Calculated properties

Within r2SCAN, Al5 As4 Si1 [I4̄, #82] is found to have a unit-cell volume of 461.2 Å³ and a number of formula units Z of 2.
Within r2SCAN, Cr3Si-type trimolybdenum silicide is found to have a cell volume (8 atoms) of 116.6 Å³ and a volume per atom of 14.57 Å³.
Ge1 O8 Se2 [P3̄, #147] was studied in r²SCAN+rVV10, where its unit-cell volume equals 137.5 Å³, its number of atoms in the cell equals 11 and its volume per atom equals 12.50 Å³.
lithium thiogallate [I4̄2d, #122] was studied in HSEsol, where its cell volume (16 atoms) equals 311.6 Å³.
C2 In1 O6 Tl1 [C2/c, #15] was studied in r2SCAN, where its conventional cell volume equals 534.0 Å³ and its number of atoms in the cell equals 40.
Mg2Co5GeB2 [P4/mbm] was studied in r2SCAN, where its unit cell volume equals 210.8 Å³, its number of atoms in the cell equals 20 and its volume per atom equals 10.54 Å³.
ordered W₀.₅Mo₀.₅S₁.₅Te₀.₅ [P3m1, #156] was studied in rev-vdW-DF2, where its volume of the conventional unit cell equals 119.6 Å³, its number of atoms in the cell equals 6 and its volume per atom equals 19.94 Å³.
Within r²SCAN+rVV10, Ca2 Mg1 Te3 [P3̄m1, #164] is found to have a volume of the conventional unit cell of 179.5 Å³ and a number of formula units Z of 1.
Within r2SCAN, Ge3 Os2 [P4̄c2, #116] is found to have a unit cell volume (Z = 4) of 310.0 Å³ and a volume per atom of 15.50 Å³.
Within PET-MAD-S 1.6+D3(BJ) (machine-learned potential), BiSbTe5 [Cm] is found to have a volume of the unit cell of 523.7 Å³, a number of formula units Z of 2 and a volume per atom of 37.41 Å³.
P2 Pt8 Sb1 [C2/m, #12] was studied in PET-OMat-S (machine-learned potential), where its volume of the unit cell equals 361.5 Å³, its number of atoms in the cell equals 22 and its volume per atom equals 16.43 Å³.
Zr4Rh4SbAs3 [P-43m] was studied in HSE06, where its cell volume equals 227.2 Å³, its number of atoms in the cell equals 12 and its volume per atom equals 18.93 Å³.
Al2 In4 N3 Sb3 [P3m1, #156] was studied in vdW-DF2, where its unit-cell volume (12 atoms) equals 303.8 Å³.
Within r2SCAN, Cu1 Hf4 Si4 [C2/m, #12] is found to have a cell volume V (Z = 2) of 293.6 Å³.
WC-type tantalum carbide was studied in MACE-MPA-0 (machine-learned potential), where its cell volume (2 atoms) equals 23.20 Å³.
Cs1 F4 Mg1 Rb1 [I4mm, #107] was studied in SevenNet-l3i5 (machine-learned potential), where its unit cell volume equals 257.8 Å³, its number of formula units Z equals 2 and its volume per atom equals 18.42 Å³.
Within PET-OMat-S (machine-learned potential), Pt2Si [P-62m] is found to have a unit cell volume (9 atoms) of 133.9 Å³ and a volume per atom of 14.87 Å³.
Within PBE, LaRh4P12 [Im-3] is found to have a unit cell volume (Z = 2) of 537.9 Å³.
Ag1 Pt2 Y4 [R3̄m, #166] was studied in r2SCAN, where its volume of the conventional unit cell (hexagonal axes) equals 509.0 Å³, its number of atoms in the cell equals 21 and its volume per atom equals 24.24 Å³.
PdRhTe3 [Cmc21] was studied in r2SCAN, where its volume of the conventional unit cell (20 atoms) equals 467.0 Å³.
calcium ferrite [Cmcm, #63] was studied in r²SCAN+U+rVV10, where its unit cell volume equals 297.4 Å³, its number of formula units Z equals 4 and its volume per atom equals 10.62 Å³.
Ag2 Nb1 O6 Ta1 [Amm2, #38] was studied in PBEsol, where its unit cell volume equals 333.9 Å³ and its number of formula units Z equals 2.
K1 Pt2 S3 [R3̄m, #166] was studied in r2SCAN, where its unit cell volume (hexagonal axes) equals 835.2 Å³, its number of formula units Z equals 6 and its volume per atom equals 23.20 Å³.
Within r2SCAN, C4 Nb2 Ta1 W1 [Pmm2, #25] is found to have a volume of the conventional unit cell of 90.03 Å³ and a number of formula units Z of 1.
O1 Sc3 [P6₃22, #182] was studied in PBEsol, where its volume of the conventional unit cell (Z = 2) equals 138.2 Å³.
full-Heusler Ru₂VGe was studied in r2SCAN, where its unit cell volume equals 214.1 Å³ and its number of atoms in the cell equals 16.
As1 Ga2 In2 P3 [Pm, #6] was studied in HISS, where its unit cell volume equals 184.8 Å³ and its number of formula units Z equals 1.
Within r2SCAN, F1 Na1 O4 P1 Y1 [C2/m, #12] is found to have a unit-cell volume (Z = 4) of 384.6 Å³ and a volume per atom of 12.02 Å³.
Cs2Li2CrSe4 [Ibam] was studied in r²SCAN+rVV10, where its volume of the conventional unit cell (36 atoms) equals 1014 Å³ and its volume per atom equals 28.18 Å³.
potassium fluorozirconate [P6̄2m, #189] was studied in TPSSh, where its volume of the unit cell equals 127.7 Å³ and its number of formula units Z equals 1.
Ti3HfSi4 [Pmmm] was studied in PBEsol, where its conventional cell volume (8 atoms) equals 118.8 Å³ and its volume per atom equals 14.85 Å³.
Y2SnC [P63/mmc] was studied in r²SCAN+SOC, where its unit cell volume (8 atoms) equals 179.9 Å³.